Calculated properties

According to r2SCAN with spin-orbit coupling, MgIn2Te4 (magnesium indium telluride) (I-42m) has an overall uniaxial spin fraction at the conduction band minimum in r²SCAN of 50 % and a valley splitting at the valence band maximum (r2SCAN) of 0.000 meV.